Calculated properties

1. Ti5Ga2As [Amm2, no. 38]: r2SCAN hull distance 0.0 meV atom⁻¹, E_coh per atom 4.68 eV atom⁻¹, DOS at the Fermi level 0.58 per eV per atom, bare linear specific-heat coefficient γ_b 11.04 mJ/(mol K²), density 5.85 g cm⁻³
2. Cs2B6H6 [Fm-3m]: r2SCAN 50 K vibrational entropy 46 J/(mol K), 100 K vibrational entropy 98 J/(mol K), 200 K vibrational entropy 168 J/(mol K), 298 K vibrational entropy 225 J/(mol K), 600 K vibrational entropy 371 J/(mol K), 1000 K vibrational entropy 511 J/(mol K)
3. Sr3RhSn2 [Pnma, no. 62]: r2SCAN hull distance 83 meV atom⁻¹, E_coh per atom 3.53 eV atom⁻¹, DOS at the Fermi level 0.52 per eV per atom, bare linear specific-heat coefficient γ_b 7.38 mJ/(mol K²), density 5.07 g cm⁻³, E_form (SOC) -0.644 eV atom⁻¹
4. Y3MnIr8 [R3m, no. 160]: r2SCAN hull distance 58 meV atom⁻¹, E_coh per atom 6.73 eV atom⁻¹, DOS at the Fermi level 0.76 per eV per atom, bare linear specific-heat coefficient γ_b 21.6 mJ/(mol K²), density 14.76 g cm⁻³, E_form (SOC) -0.687 eV atom⁻¹
5. orthorhombic MgAlB14: r2SCAN hull distance 28 meV atom⁻¹, E_coh per atom 5.85 eV atom⁻¹, DOS at the Fermi level 0.07 per eV per atom, bare linear specific-heat coefficient γ_b 2.7 mJ/(mol K²), density 2.73 g cm⁻³ [experiment: density 2.6 g/cm³ (nominal composition, metal sites partly occupied)]
6. Rh5Co [P-3m1, no. 164], (10-10)-oriented surface, 6.9 Å slab: PBEsol+DMFT electronic specific heat coefficient 50.964 mJ/(mol K²)
7. Y3Al2Sn4 [C2/m, no. 12]: r2SCAN hull distance 51 meV atom⁻¹, E_coh per atom 4.19 eV atom⁻¹, DOS at the Fermi level 0.36 per eV per atom, bare linear specific-heat coefficient γ_b 7.65 mJ/(mol K²), density 5.76 g cm⁻³, E_form (SOC) -0.570 eV atom⁻¹
8. Al20.6Si16.2O63.2 glass: r2SCAN+rVV10 (remark: a learned potential made the glass) vibrational contribution to the entropy at 300 K 1.65 k_B per atom, zero-point energy 97.4 meV atom⁻¹
9. amorphous Si84B16 oxynitride with 74% N: r2SCAN+rVV10 (remark: a learned potential made the glass) vibrational contribution to the entropy at 300 K 1.24 k_B per atom, zero-point energy 114 meV atom⁻¹
10. Ta5CuGe3 [P63/mcm], element: Ge: a learned potential, harmonic, on a structure that the potential relaxed and DFT didn't ω_upper/ω_lower of the lowest phonon gap (MLIP, 1 if none) 1, vibrational zero-point energy calculated with a machine learning force field 30.1 meV atom⁻¹, S_vib (298 K, MLIP) 306.0 J/(mol K), Ge phonon band center (MLIP) 200 cm-1, rms displacement of Ge along one axis at 298 K from a machine-learned potential 0.065 angstrom
11. CuCN2 [R-3m, no. 166], uniaxial ε_[0001] = -4.5%, ε_⊥ = 0: PBEsol+DMFT electronic specific heat coefficient 4.384 mJ/(mol K²)
12. Ir4Co6AgRh [Fmm2, no. 42]: PBEsol+DMFT electronic specific heat coefficient 114.14 mJ/(mol K²)
13. Sc3SbTe2 [Immm, no. 71]: r2SCAN+rVV10 50 K vibrational entropy 29.4 J/(mol K), 100 K vibrational entropy 86.4 J/(mol K), 200 K vibrational entropy 172.2 J/(mol K), 298 K vibrational entropy 228.0 J/(mol K), 600 K vibrational entropy 330.6 J/(mol K), 1000 K vibrational entropy 406.2 J/(mol K)
14. CaPtAl6 [P4/mmm, no. 123]: r2SCAN hull distance 25 meV atom⁻¹, E_coh per atom 4.19 eV atom⁻¹, DOS at the Fermi level 0.31 per eV per atom, bare linear specific-heat coefficient γ_b 5.84 mJ/(mol K²), density 4.26 g cm⁻³, E_form (SOC) -0.525 eV atom⁻¹
15. MoNi7 [Fm-3m], -1.5% biaxial strain in the (001) plane: PBEsol+DMFT electronic specific heat coefficient 29.280 mJ/(mol K²)
16. Ir2NiGe4 [C2/m], (001) surface, 11.1 Å film: PBEsol+DMFT electronic specific heat coefficient 9.751 mJ/(mol K²)
17. ScFeGe [I4/mmm, no. 139], (001)-oriented surface, 12.5 Å slab: PBEsol+DMFT electronic specific heat coefficient 4.134 mJ/(mol K²)
18. La2Pt6Ga [C2/m, no. 12]: r2SCAN hull distance 15 meV atom⁻¹, E_coh per atom 6.01 eV atom⁻¹, DOS at the Fermi level 0.39 per eV per atom, bare linear specific-heat coefficient γ_b 8.19 mJ/(mol K²), density 14.63 g cm⁻³, E_form (SOC) -0.992 eV atom⁻¹
19. β-TaNO [P21/c, no. 14]: PBEsol lowest ω_opt(Γ) (< 0 if imaginary) 131.3 cm-1, coefficient of linear expansion at 300 K averaged over the three principal axes 4.179 ×10⁻⁶ K⁻¹, Gruneisen gamma at 300 K 1.312, isobaric heat capacity at 300 K 53.28 J/(mol K), entropy at 298.15 K 48.93 J/(mol K)
20. V2TiWS8 [Pmm2, no. 25]: PBEsol+DMFT electronic specific heat coefficient 36.25 mJ/(mol K²)
21. Yb3Ir4Ge13 [Pm-3n, no. 223]: r2SCAN hull distance 34 meV atom⁻¹, E_coh per atom 4.72 eV atom⁻¹, DOS at the Fermi level 0.56 per eV per atom, bare linear specific-heat coefficient γ_b 26.4 mJ/(mol K²), density 10.22 g cm⁻³, E_form (SOC) -0.465 eV atom⁻¹
22. BaIn2Te4 [Cccm, no. 66]: r2SCAN+rVV10 50 K vibrational entropy 72.8 J/(mol K), 100 K vibrational entropy 158.2 J/(mol K), 200 K vibrational entropy 267.4 J/(mol K), 298 K vibrational entropy 334.6 J/(mol K), 600 K vibrational entropy 455.0 J/(mol K), 1000 K vibrational entropy 543.9 J/(mol K)
23. Rb2K2BeAs2 [R-3m, no. 166]: r2SCAN+rVV10 constant-volume heat capacity at 50 K 92.4 J/(mol K), constant-volume heat capacity at 100 K 132.3 J/(mol K), constant-volume heat capacity at 200 K 155.4 J/(mol K), constant-volume heat capacity at 298 K 163.8 J/(mol K), constant-volume heat capacity at 600 K 170.8 J/(mol K), constant-volume heat capacity at 1000 K 172.9 J/(mol K)
24. WIrPt [Imm2, no. 44]: r2SCAN hull distance 62 meV atom⁻¹, E_coh per atom 7.22 eV atom⁻¹, DOS at the Fermi level 0.52 per eV per atom, bare linear specific-heat coefficient γ_b 3.69 mJ/(mol K²), density 21.15 g cm⁻³, E_form (SOC) -0.275 eV atom⁻¹